r2SCAN gives La2Rh4GeSb3 in P-4m2 a net spin moment with SOC of 0.65 μB per formula unit.
r2SCAN gives Cr3Ir5 in Cmmm a net spin moment with SOC of 0.75 μB per formula unit.
r2SCAN predicts that Sc3Bi in I4/mmm has a net spin moment with SOC of 1.65 μB per formula unit.
r2SCAN gives Sc12Ni6Sn in Im-3 a net spin moment with SOC of 1.47 μB per formula unit.